Calculated properties

TiMo3N4 (Fmm2) was studied in r2SCAN meta-GGA, where its bulk modulus equals 355 GPa.